Computed values

formula; symmetry; case; method; result
Ba₆AuN; P3̄1m; -; r2SCAN+rVV10; "ωp 1.80 eV; RMS Fermi velocity 2.40 ×10⁵ m/s; product of resistivity and mean free path 40.1 ×10⁻¹⁶ Ω m²; smallest principal plasma frequency 1.52 eV; max. plasma freq. 2.26 eV; product of resistivity and electron mean free path along the most favourable axis 28.3 ×10⁻¹⁶ Ω m²"
Ba(NO₃)Cl; Pnma; (001) face, terminated by Cl over Ba, from the bulk band edges; DFT (r2SCAN); surface electron affinity 3.42 eV